1. C9H10N4O2 (P-1, triclinic): r²SCAN+rVV10 shear modulus 5.6 GPa, Young's modulus 14.8 GPa, Poisson ratio 0.32, density 1.49 g/cm³, hydrostatic bulk modulus 12.8 GPa, universal anisotropy index 7.5